Calculated properties

- CrSr2F6 [P4_2/mnm, #136]: HSE06 calculated band gap 3.27 eV
- TiMnN2 [I4_1/amd, #141]: r2SCAN absorptive part of the interband relative permittivity at 3 eV 5.9, absorptive part of the interband relative permittivity at 5 eV 8.7
- Al2CuSi2O7F2 [Pnma, #62]: r2SCAN largest phonon frequency in the Brillouin zone 1063 1/cm, highest long-wavelength LO phonon frequency ωLO 1063 1/cm, mean vibrational frequency 490 1/cm, TD derived from the average phonon frequency 940 K, maximum phonon gap 88 1/cm, zero-point vibrational energy (ZPVE) 91.1 meV atom⁻¹
- Zn2Eu3Ba [P4mm, #99]: PBEsol total magnetic moment per atom 3.64 μ_B/atom
- Sn2ScCuS5 [Cmc2_1, #36]: r2SCAN+SOC r²SCAN energy gap with spin-orbit interaction 0.34 eV
- reidite (ZrSiO4), cerium-for-zirconium substitution (Ce(Zr)): r2SCAN with HSE06 band edges zero-phonon line energy E_ZPL for capture of a hole by the defect with charge -1 3.71 eV, relaxation energy for hole capture in charge state -1 0.81 eV, avg. phonon energy (h⁺ capture at q = -1) 81 meV, lower limit on the Huang–Rhys factor for hole capture by a center of charge -1 10.0, classical energy barrier for hole capture by multiphonon emission at charge -1 2.62 eV, luminescence peak if a centre of charge -1 captures a hole radiatively 2.91 eV
- Ti3La2O9 [C2/m, #12]: r2SCAN (remark: has imaginary modes) electronic part of the relative permittivity (εel) 5.83, refraction index 2.41, n_max − n_min 0.015, electronic zero-frequency reflectivity R(0) 0.171, electronic polarizability αe 25.7 Å³ per formula unit, highest infrared-active longitudinal optical mode frequency 890 1/cm
- BiAg2CaSb [P4/nmm, #129]: r2SCAN+rVV10 absorptive part of the interband relative permittivity at 3 eV 17, absorptive part of the interband relative permittivity at 5 eV 5.6